compound, space group, case, functional, remark, result
ScAgTe2O8, Cmmm, at a temperature of 600 K, DFT (r2SCAN), -, frequency at 50% cumulative lattice thermal conductivity 73 cm^-1; frequency at 90% cumulative lattice thermal conductivity 248 cm^-1
Sr3CoC3N3, P63/m, V_N, r2SCAN with HSE06 band edges, -, zero-phonon line for electron capture in charge state +1 1.10 eV; lattice relaxation energy for electron capture by the +1 charge state 0.50 eV; mean energy of the phonons coupled to electron capture by a center of charge +1 70 meV; lower bound on the HR factor for electron capture at charge +1 7.2; classical barrier for nonradiative electron capture in the +1 charge state 0.18 eV; luminescence band maximum for radiative capture of an electron by the defect with charge +1 0.60 eV
cubic strontium titanium oxide, -, F_i, "r2SCAN, against HSE06's band edges", -, "position of the defect's donor level below E_CBM 1.42 eV; acceptor ionization energy 1.92 eV; trap depth of the deepest defect level, relative to the nearest band edge 1.42 eV"
SnSSe, I41md, uniaxial strain ε = +1% along [110], DFT (r2SCAN), -, lattice parameter along the a axis 7.582 Å; unit-cell parameter c 10.66 Å; mass density 4.981 g cm⁻³; mean NN distance 2.624 Å; shortest S–neighbor distance in the first coordination shell 2.591 Å; longest S–X distance (X = first-shell neighbor) 2.609 Å
Zr7Ba2O16, R-3, O_i, r2SCAN with HSE06 band edges, further charges may be stable, (2+/0) charge transition level above the VBM 1.08 eV; (2+/0) charge transition level below the CBM 4.34 eV; (0/−) charge transition level above the VBM 2.10 eV; (0/−) charge transition level below the CBM 3.32 eV; (−/2−) charge transition level above the VBM 2.29 eV; (−/2−) charge transition level below the CBM 3.13 eV
AgPd3Fe2, P4/mmm, -, DFT (r2SCAN), -, absorption cross section per unit volume of a small sphere in water from 400 to 700 nm 16 μm²/μm³; absorption cross section per unit volume of a small sphere in water from 700 to 1350 nm 5.4 μm²/μm³
Ni6Te3Se, R3, constrained to the Pd6Te3Se lattice, MACE-MPA-0 (machine-learned potential), -, softest optical mode frequency at q = 0 (negative if unstable) 71.96 cm^-1
anticotunnite magnesium germanide, -, -, DFT (r2SCAN), -, colour parameter L* 80; redness (a*) 0.00; CIE b* -4; chroma (C*ab) 4
(110)-oriented CoLaSi3 surface, I4mm, nonmagnetic calculation, DFT (r2SCAN), -, surface energy per unit area 1.35 J/m²
Ga3AsS3, Cm, -, DFT (r2SCAN), -, shortest Ga–S distance 2.20 Å; shortest Ga–As distance 2.42 Å
PbGeSi3, R3m, constrained to the SnGeSi3 lattice, DFT (PBEsol), -, softest optical mode frequency at q = 0 (negative if unstable) 29.72 cm^-1
YAlF6, Fm-3m, -1.5% biaxial strain in the (001) plane, DFT (r2SCAN), -, "softest optical mode frequency at q = 0 (negative if unstable) -82.67 cm^-1; relative permittivity εr (electronic contribution, averaged over directions) 1.896; long-wavelength index of refraction (isotropic average) 1.377; birefringence n∥ − n⊥ relative to the optic axis 0.002"
Fe4Cu3YbO12, Im-3, -, r2SCAN+U, -, enthalpy of formation -1.49 eV per atom
U3Co4Ge7, I4/mmm, -, DFT (r2SCAN), -, total spin magnetization with SOC 1.41 μB per formula unit
Ru7Co5, P3m1, -, DFT (r2SCAN), not the ground state, electronic density of states near the Fermi level (within about 0.4 eV) 0.978 states/eV per atom; spin polarisation near the Fermi level -16.35 %; highest spin magnetic moment among all atomic sites 1.931 Bohr magnetons
CrMo2V, P4/mmm, -, DFT (r2SCAN), -, principal EFG component Vzz at the V site -0.51 ×10²¹ V/m²; quadrupole asymmetry parameter for vanadium 0.00; absolute value of eQV_zz/h at the vanadium nucleus 0.640 MHz; highest zero-field quadrupole resonance frequency of the V nuclei 0.137 MHz; principal EFG component Vzz at the Mo site 1.32 ×10²¹ V/m²; quadrupole asymmetry parameter for molybdenum 0.60
Ti2Cs6O7, P21/c, -, DFT (r2SCAN), -, computed minimum vertical gap between the valence and conduction bands 4.03 eV
LaCuOTe (lanthanum copper oxytelluride), P4/nmm, -, DFT (r2SCAN), -, m* of holes parallel to the (001) plane 0.44 m_0; mh* (∥ c) 2.4 m_0
HfCo5B2, Immm, -, DFT (r2SCAN), -, shortest Co–B distance 2.09 Å; shortest Hf–B distance 2.60 Å
PbSi2Ge2O9, Ama2, -, DFT (PBEsol), -, atomic volume 12.9 Å³/atom
Sc6RhCu5, Cmmm, -, DFT (r2SCAN), -, atomic volume 16.9 Å³/atom
In6LaSr, P4/mmm, -, DFT (r2SCAN), -, bulk resistivity times mean free path along the axis where the product is largest 13.6 ×10⁻¹⁶ Ω m²
Ta2Zn3Ge, P63/mmc, -, DFT (r2SCAN), -, principal EFG component Vzz at the Ta site 2.33 ×10²¹ V/m²; quadrupole asymmetry parameter for tantalum 0.00; absolute value of eQV_zz/h at the tantalum nucleus 178 MHz; highest zero-field quadrupole resonance frequency of the Ta nuclei 38.2 MHz; principal EFG component Vzz at the Zn site -2.90 ×10²¹ V/m²; quadrupole asymmetry parameter for zinc 0.67
NaBiS2 (sodium bismuth sulfide), R-3m, -, DFT (r2SCAN), -, mass density 5.15 g cm⁻³; formation energy with respect to competing phases -95 meV per atom; E_coh per atom 3.20 eV per atom